crystal & space group & theory & result \\
\hline
trigonal Al$_2$Ni$_3$Mn & P-3m1, #164 & r2SCAN meta-GGA & energy above the convex hull 10 meV atom⁻¹; E$_{coh}$ 4.61 eV/atom; electronic DOS g(E$_F$) 0.53 per eV per atom; band-structure Sommerfeld coefficient γ$_{band}$ 7.44 mJ/(mol K²); calculated density 6.64 g/cm³ \\
tetragonal NbTi$_5$Sb$_2$ & P-4m2, #115 & r2SCAN meta-GGA & energy above the convex hull 0.0 meV atom⁻¹; E$_{coh}$ 4.80 eV/atom; electronic DOS g(E$_F$) 0.63 per eV per atom; band-structure Sommerfeld coefficient γ$_{band}$ 11.84 mJ/(mol K²); calculated density 6.66 g/cm³; formation energy with SOC -0.428 eV/atom \\
cubic GaIn$_3$O$_6$ & Ia-3, #206 & r2SCAN meta-GGA & phonon entropy S$_{ph}$(50 K) 11 J/(mol K); phonon entropy S$_{ph}$(100 K) 45 J/(mol K); phonon entropy S$_{ph}$(200 K) 126 J/(mol K); phonon entropy S$_{ph}$(298 K) 196 J/(mol K); phonon entropy S$_{ph}$(600 K) 349 J/(mol K); phonon entropy S$_{ph}$(1000 K) 471 J/(mol K) \\
orthorhombic WTa & Cmmm, #65 & r2SCAN meta-GGA & lowest zone-center optical phonon frequency (negative if imaginary) 143.1 cm-1; average linear thermal expansion coefficient at 300 K 5.292 ppm/°C; average Grüneisen parameter at 300 K 1.695; C$_p$ at 300 K 49.14 J/(mol K); entropy S at T = 298.15 K 70.40 J/(mol K) \\
orthorhombic AlSc$_2$Si$_2$ & Immm, #71 & r2SCAN meta-GGA & energy above the convex hull 11 meV atom⁻¹; E$_{coh}$ 4.92 eV/atom; electronic DOS g(E$_F$) 0.47 per eV per atom; band-structure Sommerfeld coefficient γ$_{band}$ 5.55 mJ/(mol K²); calculated density 3.29 g/cm³ \\
tetragonal Zn$_2$AgFe & P4/mmm, #123 & r2SCAN meta-GGA & energy above the convex hull 52 meV atom⁻¹; E$_{coh}$ 2.61 eV/atom; electronic DOS g(E$_F$) 0.40 per eV per atom; band-structure Sommerfeld coefficient γ$_{band}$ 3.76 mJ/(mol K²); calculated density 8.66 g/cm³ \\
tetragonal BiBa$_2$Sb$_2$ & P4/mbm, #127 & r2SCAN+rVV10 & energy above the convex hull 54 meV atom⁻¹; E$_{coh}$ 3.49 eV/atom; electronic DOS g(E$_F$) 0.59 per eV per atom; band-structure Sommerfeld coefficient γ$_{band}$ 6.95 mJ/(mol K²); calculated density 6.64 g/cm³; formation energy with SOC -0.973 eV/atom \\
Mg2NbPt3Bi3 & Cc & r2SCAN meta-GGA & energy above the convex hull 39 meV atom⁻¹; E$_{coh}$ 4.27 eV/atom; electronic DOS g(E$_F$) 0.06 per eV per atom; band-structure Sommerfeld coefficient γ$_{band}$ 1.26 mJ/(mol K²); calculated density 11.23 g/cm³; formation energy with SOC -0.457 eV/atom \\